First-principles data

At the r²SCAN level, rhombohedral ZrNbP₃O₁₂ [R3c, no. 161] (at 300 K) shows a cubic-to-harmonic force ratio in percent at classical thermal displacements of 13.
At the r2SCAN+U shifted to the HSE06 gap level, monoclinic Mn₄Ni₂Zn₃O₁₂ [C2/c, no. 15] shows a theoretical absorption threshold measured from the band-gap energy of 0.44 eV, a lowest photon energy with direct absorption coefficient α_dir ≥ 10 μm⁻¹ of 2.46 eV, a direct absorption coefficient at 589 nm of 1.4 per μm and a limiting efficiency of a 0.5-micrometre-thick solar cell based on the direct absorption spectrum of 16.2 %.
According to r²SCAN, triclinic Ir₂Co₇Fe [P-1, no. 2] has a net magnetic moment μ of 1.8 μB per atom.
At the HSEsol level, tetragonal In₂Pt₃W [P4/mmm, no. 123] (remark: without LO-TO splitting) shows a top zone-centre optical mode of 168 cm-1.
According to GGA-PBEsol, Ga2Al5P4Sb3 [R3m] (+1.5% biaxial strain in the (11-20) plane) has a lowest zone-centre optic mode frequency (negative when imaginary) of 33.50 cm-1.
At the r²SCAN level, triclinic Al₂ZnSeS₃ [P1, no. 1] shows an electron effective mass along a direction 5° from [110] of 0.23 m0, an electron effective mass along [1−10] of 0.46 m0 and a m_e* at 5° from the ab-plane normal of 0.74 m0.
At the r2SCAN shifted to the HSE06 gap level, monoclinic AlLaGeO₅ [C2/c, no. 15] shows a lowest photon energy with direct absorption coefficient α_dir ≥ 1 μm⁻¹ of 5.78 eV, a theoretical absorption threshold measured from the band-gap energy of 0.29 eV, a lowest photon energy with direct absorption coefficient α_dir ≥ 10 μm⁻¹ of 6.40 eV, a direct absorption coefficient at 589 nm of 0.00 per μm and a limiting efficiency of a 0.5-micrometre-thick solar cell based on the direct absorption spectrum of 0.0 %.
According to HSE, anti-Ruddlesden-Popper Sr₄P₂O [I4/mmm, no. 139] has an optical dielectric constant of 6.16, a refractive index of 2.48, an optical anisotropy Δn of 0.081, a below-bandgap Fresnel reflectance of 0.181 and an electronic polarisability of 27.5 Å³ per formula unit.
According to GGA-PBEsol, monoclinic HfO₂ [P2₁/c, no. 14] (+2.25% shear strain between [001] and [010]) has a lowest zone-centre optic mode frequency (negative when imaginary) of 114.3 cm-1, an average ε_∞ of 4.949 and a polarization-averaged long-wavelength refractive index of 2.224. In the lab, HfO2 (monoclinic, P21/c) shows a refractive index of 1.89 (film, at 630 nm, sputtered 180 min, 780 nm thick, spectrophotometry). In the lab, unstrained HfO2 (phase not stated) shows an electronic permittivity of 4 (from refractive index squared).
According to HSE06+SOC, holes in ZnF2 [Pbcn] has a Seebeck coefficient α for a doping density of 1e+18/cm³ at 900 K of 939 uV/K, a Seebeck coefficient α for a doping density of 1e+19/cm³ at 900 K of 740 uV/K, a Seebeck coefficient α for a doping density of 1e+20/cm³ at 900 K of 542 uV/K and a Seebeck coefficient α for a doping density of 1e+21/cm³ at 900 K of 343 uV/K.
At the HSE level, hexagonal MgCN₂ [P6₃/mmc, no. 194] (-3.6% uniaxial strain along [1-100]) shows a cell volume per atom of 11 Å³ per atom.
According to r2SCAN+SOC, hole-type charge carriers in monoclinic NiBaN₃ [C2/m, no. 12] (remark: The undoped crystal's own electrons and holes change the coefficient by 10 μV/K or more up to 10¹⁹ per cm³ at 600 K and up to 10²⁰ at 900 K, and the second set's often at heavier doping and lower temperature too. Those values, of which some even have their sign reversed, hang on the gap, and on giving electrons and holes the same relaxation time. r2SCAN usually makes a gap too narrow. HSE06 gives these bands a gap of 1.66 eV; The holes are so heavy that they may hop rather than move in bands, which the calculation assumes) has a Seebeck coefficient α for a doping density of 1e+18/cm³ at 900 K of -53 uV/K, a Seebeck coefficient α for a doping density of 1e+19/cm³ at 900 K of -26 uV/K, a Seebeck coefficient α for a doping density of 1e+20/cm³ at 900 K of 194 uV/K and a Seebeck coefficient α for a doping density of 1e+21/cm³ at 900 K of 221 uV/K.
According to r²SCAN, tetragonal PaCe₄O₁₀ [I4/m, no. 87] has a cell volume per atom of 14 Å³ per atom.
According to HSE, orthorhombic HfCrAgS₄ [Imma, no. 74] has a theoretical electronic band gap of 1.6 eV.
According to r²SCAN, hexagonal PtNi₃Co₃ [P6₃/m, no. 176] has a worst-axis resistivity scaling figure of merit ρ_0 × λ of 12.2 ×10⁻¹⁶ Ω m² and a spin polarization P of the electric current of 79 %.
According to r²SCAN, orthorhombic Zr₂As [Pnma, no. 62] has an intensity reflection coefficient at 450 nm of 45 %, an intensity reflection coefficient at 550 nm of 48 %, an intensity reflection coefficient at 633 nm of 52 % and an intensity reflection coefficient at 650 nm of 52 %.
According to optB88-vdW, rock-salt NaF [Fm-3m] has a shear modulus (isotropic average) of 33.8 GPa, a Young's modulus (isotropic average) of 82.9 GPa, a ν (polycrystalline) of 0.227, a c11 of 111 GPa, a c12 of 20.3 GPa and a c13 of 20.3 GPa. In experiments on it, the shear modulus is 30.7 GPa, the Young's modulus is 77 GPa (polycrystal, 298 K), the Poisson's ratio is 0.24 (cubic, polycrystal, 293 K), the C11 is 96 GPa (single crystal, 298 K, adiabatic) and the C12 is 23.8 GPa (NaCl type, single crystal, 300 K, adiabatic).
At the r2SCAN+rVV10 level, orthorhombic Cu₂RbI₃ [Cmcm, no. 63] shows a ΔH_f of -0.7 eV atom⁻¹.
At the r2SCAN+rVV10 level, orthorhombic Sn₂InS₄ [Cmmm, no. 65] shows a transport spin polarisation P_t (negative for minority spin) of 0.00 %, a square root of the Fermi-surface average of v_F² of 7.35 10⁵ m/s, an ω_p,min over all directions of 3.67 eV, a product of bulk resistivity and electron mean free path of 25.5 10⁻¹⁶ Ω m², a ρλ figure of merit along the optimum axis of 21.6 10⁻¹⁶ Ω m² and a ρλ along the worst axis of 28.1 10⁻¹⁶ Ω m².
At the vdW-DF2 level, trigonal AlSiO₃ [P-31m, no. 162] (+0.5% biaxial strain in the (0001) plane) shows a cell volume per atom of 12 Å³ per atom.
At the HSE level, a (0001)-oriented slab of Co₂Fe₂Ge (about 12 Å thick (on the ordered crystal's own axes)) shows a N(E) within ~0.2 eV of E_F of 0.393 states/eV per atom, a spin polarization P close to the Fermi level of -41.88 % and a maximum site-projected spin moment of 3.305 Bohr magnetons.
According to r2SCAN+rVV10 with HSE06 band edges, Cmc21 BaZnF4(010) on P63/mmc BN(0001) has a valence band offset (film relative to the substrate) of -2.40 eV and a conduction band offset (film relative to the substrate) of -0.75 eV.
At the r²SCAN level, orthorhombic NaP₄N₇ [Pmn2₁, no. 31] shows a convex hull distance ΔE_hull of 9 meV atom⁻¹, an atomization energy per atom of 4.61 eV atom⁻¹ and a density of 2.95 g/cm³.
At the optB88-vdW level, hexagonal Ga₃NiY₃Si₂ [P-62m, no. 189] shows a ΔH_f of -0.7 eV atom⁻¹.
According to r2SCAN+rVV10, the bcc Li(100)/cubic HoTe(100) interface has a separation work of 0.739 J/m², a shortest interatomic distance across the interface of 2.79 angstrom and a work function difference (film minus the substrate) of -0.235 eV.
At the r2SCAN+rVV10 level, the (100) facet of NaCl-type SnSe shows an E_surf of 0.3 J/m².
According to PBEsol+SOC, rhombohedral CuIrBa₂ [R3m, no. 160] has an ω_p (E ∥ a) of 1.5 eV and a plasma frequency ω_p along c of 2.5 eV.
According to r²SCAN, tetragonal Sn₂Ir₂Sr [P4/nmm, no. 129] has a width of the hyperbolic region of 0.00 eV and an interband ε_2 averaged over 800–2500 nm of 41.
According to r²SCAN, orthorhombic Ni₂La₇S₂ [Imm2, no. 44] has a cell volume per atom of 27 Å³ per atom.
According to r²SCAN, tetragonal InAuCa₂ [P4/mmm, no. 123] has a density of states at the Fermi energy of 0.57 per eV per atom.
At the rev-vdW-DF2 level, orthorhombic BaI2 [Pnma] shows a ΔH_f of -1.9 eV atom⁻¹. Experimentally, it has a formation enthalpy of -605 kJ/mol (PbCl2 type).
At the r²SCAN level, a random substitutional alloy of Ti₂In₀.₅Al₀.₅N [P6₃/mmc, no. 194] shows a ΔH_f of -1.2 eV atom⁻¹.